First-principles data

Q: What does r²SCAN+rVV10 give for Tm6FeSb2 in P-62m?
A: The heat of formation is -0.65 eV atom⁻¹.

In experiments on NiBr2 (R-3m), the formation enthalpy is -212.1 kJ/mol (298.15 K).
Task: estimate the r²SCAN+U+rVV10 result for rhombohedral NiBr₂ in R3̄m, No. 166.
Answer: heat of formation -0.67 eV atom⁻¹

Q: What does LDA give for monoclinic CaTlInBr₄ in Cm, No. 8?
A: The heat of formation is -1.58 eV atom⁻¹.

Q: What does PET-OMat-S (machine-learned potential) give for orthorhombic Nb₈Ge in Fmmm, No. 69?
A: The heat of formation is -0.06 eV atom⁻¹.

Q: What does r²SCAN+rVV10 give for tetragonal Fr₃RbS₂ in P4̄m2, No. 115?
A: The heat of formation is -1.17 eV atom⁻¹.

Q: What does AM05 give for cubic BaPtGa in P2₁3, No. 198 (remark: doubtful: it includes the strain energy of another functional's geometry)?
A: The heat of formation is -0.77 eV atom⁻¹.

Q: What does r2SCAN give for trigonal Ba₃BiSn₂O₉ in P3̄m1, No. 164?
A: The heat of formation is -2.28 eV atom⁻¹.

Q: What does PBEsol give for orthorhombic Sc₂CoCuSn₂ in Pmc2₁, No. 26?
A: The heat of formation is -0.53 eV atom⁻¹.

Task: estimate the r2SCAN result for tetragonal SrYSe₂F in P4/nmm, No. 129.
Answer: heat of formation -2.80 eV atom⁻¹

Task: estimate the r²SCAN+rVV10 result for TmBr2F in Immm.
Answer: heat of formation -2.92 eV atom⁻¹

Task: estimate the r2SCAN result for tetragonal FeNi₁₄As in P4/mmm, No. 123.
Answer: heat of formation -0.04 eV atom⁻¹

Task: estimate the PBEsol result for ThCr2Si2-type BaRh₂As₂ in I4/mmm, No. 139.
Answer: heat of formation -0.84 eV atom⁻¹

Q: What does HSE06, corrected for spin-orbit coupling give for MnIrSn in F-43m?
A: The heat of formation is -0.34 eV atom⁻¹.

Task: estimate the revTPSS result for GeSc2Te4 in I-4 (remark: doubtful: it includes the strain energy of another functional's geometry).
Answer: heat of formation -0.62 eV atom⁻¹

Task: estimate the r2SCAN result for hexagonal Sc₃Mg₃Pt₂ in P6̄2m, No. 189.
Answer: heat of formation -0.72 eV atom⁻¹

Q: What does r2SCAN give for CaMoN2 in P63/mmc?
A: The heat of formation is -1.08 eV atom⁻¹.

Task: estimate the PET-OMat-S+D3(BJ) (machine-learned potential) result for tetragonal Rb₂TiBr₂Cl₄ in I4/mmm, No. 139.
Answer: heat of formation -1.99 eV atom⁻¹

Task: estimate the r2SCAN result for rhombohedral Ni₂AuSi₄ in R3̄m, No. 166.
Answer: heat of formation -0.32 eV atom⁻¹

Task: estimate the r2SCAN result for orthorhombic Sr₃Ni₄As₄ in Immm, No. 71.
Answer: heat of formation -0.79 eV atom⁻¹

Q: What does MACE-MPA-0 (machine-learned potential) give for tetragonal ordered Cd₀.₇₅Zn₀.₂₅Se in I4̄2m, No. 121?
A: The heat of formation is -0.65 eV atom⁻¹.

Task: estimate the MACE-MPA-0 (machine-learned potential) result for tetragonal ordered In₀.₈Al₀.₂As in I4̄, No. 82.
Answer: heat of formation -0.29 eV atom⁻¹

Q: What does r2SCAN give for tetragonal AgZnAlO₃ in P4/nmm, No. 129?
A: The heat of formation is -1.69 eV atom⁻¹.

Q: What does optB88-vdW give for Rb4Sn3GeSb2Bi2 in Cm (remark: doubtful: it includes the strain energy of another functional's geometry)?
A: The heat of formation is -0.38 eV atom⁻¹.

Q: What does r²SCAN+rVV10 give for crednerite CuMnO₂?
A: The heat of formation is -1.55 eV atom⁻¹.

Q: What does mBEEF give for trigonal ZrSn₃S₅Te₃ in P3m1, No. 156 (remark: doubtful: it includes the strain energy of another functional's geometry)?
A: The heat of formation is -0.50 eV atom⁻¹.

Task: estimate the r2SCAN result for tetragonal RuRhSn₄ in I4/mcm, No. 140.
Answer: heat of formation -0.20 eV atom⁻¹

Q: What does r2SCAN give for monoclinic Ga₃ZrO₆ in C2/m, No. 12?
A: The heat of formation is -2.38 eV atom⁻¹.

Q: What does r2SCAN give for tetragonal Ra₂CuWO₆ in I4/mmm, No. 139?
A: The heat of formation is -2.41 eV atom⁻¹.

Task: estimate the r2SCAN result for a random substitutional alloy of Lu₀.₅V₀.₅B₂ in P6/mmm, No. 191.
Answer: heat of formation -0.72 eV atom⁻¹

Task: estimate the vdW-DF result for monoclinic W₂P₃ in C2/m, No. 12 (remark: doubtful: it includes the strain energy of another functional's geometry).
Answer: heat of formation -0.28 eV atom⁻¹

Q: What does PBEsol give for orthorhombic Sc₄Ag₄AlGa₃ in Imm2, No. 44?
A: The heat of formation is -0.47 eV atom⁻¹.

Q: What does r2SCAN give for CaPt4Ge12 in Im-3?
A: The heat of formation is -0.32 eV atom⁻¹.